Within r2SCAN meta-GGA, non-crystalline Mo$_{0.5}$Nb$_{0.32}$Ni$_{0.18}$ (remark: a learned potential made the glass; some cells are partly ordered) is found to have a density of 9.28 g/cm³.
PtAl4Ge5 [P-3m1] was studied in r2SCAN meta-GGA, where its density equals 5.36 g/cm³, its energy above competing phases equals 42 meV/atom, its cohesive energy equals 4.21 eV/atom and its states at Fermi level equals 0.20 per eV per atom.
Within r2SCAN+U, SrY$_2$NiO$_5$ [C2/c] is found to have a density of 5.59 g/cm³ and an energy above competing phases of 45 meV/atom.
Within r2SCAN meta-GGA, Li$_2$Mg$_3$Si$_2$ [R3m] is found to have a density of 1.86 g/cm³, an energy above competing phases of 11 meV/atom and a cohesive energy of 2.75 eV/atom.